Computed values

crystal; symmetry; method; remark; result
CsVO₃; Pbcm, orthorhombic; DFT-r2SCAN; -; "cell volume V (Z = 4) 388.2 Å³; volume per atom 19.41 Å³"
AgAuCd₂Sb₂; R3m, rhombohedral; PET-OMat-S (machine-learned potential); doubtful: it relaxed to a cell whose proportions differ from the given one's by over 8%; cell volume V (hexagonal axes, Z = 3) 448.4 Å³